PBEsol run on Cs2BaF4 in I4/mmm, No. 139 finished: volume of the conventional unit cell (Z = 2) = 375.4 Å³
PET-OMAD-S (machine-learned potential) run on La2Bi in I4/mmm, No. 139 finished: unit cell volume (12 atoms) = 396.6 Å³, volume per atom = 33.05 Å³
r2SCAN run on rhombohedral In2O3 finished: cell volume V (hexagonal axes, Z = 6) = 382.6 Å³
HSE06 run on Hg2SeS in Cmmm finished: unit cell volume = 466.2 Å³, number of formula units Z = 4
PET-OMat-S (machine-learned potential) run on SrMgAuSi2 in F222, No. 22 finished: unit cell volume = 414.9 Å³, number of formula units Z = 4
r2SCAN run on Sc3HfO in Cm, No. 8 finished: volume of the unit cell = 378.0 Å³, number of atoms in the cell = 20
PBEsol run on Ag2HgSiTe4 in Pmn2_1, No. 31 finished: unit-cell volume (Z = 2) = 488.2 Å³
PBE+D3(BJ) run on In4Se3S in P3m1 finished: unit-cell volume = 229.6 Å³, number of formula units Z = 1
PBEsol run on Ta2VCo2Cu in C2/m, No. 12 finished: conventional cell volume (12 atoms) = 156.3 Å³
r2SCAN+U+rVV10 run on Tl3MnO6 in Ibca, No. 73 finished: cell volume V = 1088 Å³, number of formula units Z = 8, volume per atom = 13.60 Å³
rSCAN run on LaScS2 in R3m, No. 160 finished: cell volume (hexagonal axes) = 259.4 Å³, number of atoms in the cell = 12
RPBE run on face-centered cubic Co finished: unit cell volume = 44.98 Å³, number of atoms in the cell = 4, volume per atom = 11.24 Å³
EAM (force field) run on bcc Fe finished: conventional cell volume (2 atoms) = 23.54 Å³
r2SCAN run on Nb5Fe4Si4 in I4/m, No. 87 finished: unit cell volume = 374.4 Å³, number of formula units Z = 2
PET-OMat-S (machine-learned potential) run on SrRuCuZn in R3m, No. 160 finished: volume of the conventional unit cell (hexagonal axes, Z = 3) = 257.0 Å³
PBE run on Mg2PCl in P3m1, No. 156 finished: cell volume (Z = 1) = 88.07 Å³, volume per atom = 22.02 Å³
PBEsol run on Pb2P3O10 in Cm, No. 8 finished: unit-cell volume = 397.0 Å³, number of formula units Z = 2
PBEsol run on YTlS2 in R-3m, No. 166 finished: unit cell volume (hexagonal axes, Z = 3) = 300.5 Å³
r2SCAN run on RbKLiAs in P21/m finished: cell volume V = 254.8 Å³, number of atoms in the cell = 8
r2SCAN+U+rVV10 run on BiAsTe3 in C2/m, No. 12 finished: volume of the unit cell (20 atoms) = 640.4 Å³
PET-MAD-S 1.6 (machine-learned potential) run on Rb2AgBiCl6 in P4/mmm, No. 123 finished: volume of the conventional unit cell = 320.2 Å³, number of formula units Z = 1, volume per atom = 32.02 Å³
PET-OMat-S (machine-learned potential) run on FeNiSi4 in R-3m, No. 166 finished: unit cell volume (hexagonal axes) = 235.1 Å³, number of formula units Z = 3
r2SCAN run on V3Pd5Cu in Imm2 finished: volume of the unit cell (Z = 2) = 254.0 Å³
r2SCAN+rVV10 run on black orthorhombic CsPbI3 finished: cell volume V = 934.2 Å³, number of atoms in the cell = 20
r2SCAN+rVV10 run on LaIn3Bi2 in C2/c, No. 15 finished: unit cell volume (24 atoms) = 695.0 Å³, volume per atom = 28.96 Å³
MACE-MPA-0 (machine-learned potential) run on YCoGa5 in P4/mmm, No. 123 finished: unit-cell volume (Z = 1) = 122.4 Å³, volume per atom = 17.48 Å³
r2SCANh run on Li3B13N14 in P2_1, No. 4 finished: volume of the unit cell (60 atoms) = 586.2 Å³, volume per atom = 9.770 Å³
PBEsol run on K2SiH6 in Fm-3m finished: conventional cell volume (36 atoms) = 447.6 Å³, volume per atom = 12.43 Å³
HSE06 run on Ni2PtPd in P4/mmm, No. 123 finished: unit cell volume (Z = 1) = 54.22 Å³, volume per atom = 13.55 Å³
MACE-MPA-0 (a learned potential that was trained on PBE), at its own relaxed structure and not DFT's run on Cu2NiSn in Fm-3m, No. 225 finished: unit-cell volume (Z = 4) = 222.7 Å³
vdW-DF3-opt1 run on Cs3Au2I in P4/mmm finished: conventional cell volume (Z = 1) = 235.3 Å³
SevenNet-0 (machine-learned potential) run on MgCd2S2Se in P3m1, No. 156 finished: unit-cell volume (Z = 2) = 317.2 Å³